Simulation summary

* C15H9BF2O3 in P-1: r2SCAN+rVV10 gap slope with pressure -126 meV/GPa, calculated gap slope with log volume 1.54 eV, calculated least direct gap slope with log volume 1.38 eV, hydrostatic bulk modulus 12.2 GPa
* MnS2O4As2F12 in #43: r2SCAN+U gap slope with pressure 182 meV/GPa, calculated gap slope with log volume -1.77 eV, calculated least direct gap slope with log volume -1.80 eV, log moment slope with log volume 0.00, hydrostatic bulk modulus 9.7 GPa
* bismuth gold oxide (Bi3AuO6) in #10: r²SCAN gap slope with pressure 22.7 meV/GPa, calculated gap slope with log volume -1.85 eV, calculated least direct gap slope with log volume -1.85 eV, hydrostatic bulk modulus 81.5 GPa
* K3GaTe3 in P21/c: r2SCAN+rVV10 gap slope with pressure -42.6 meV/GPa, calculated gap slope with log volume 0.60 eV, calculated least direct gap slope with log volume 1.94 eV, hydrostatic bulk modulus 14.1 GPa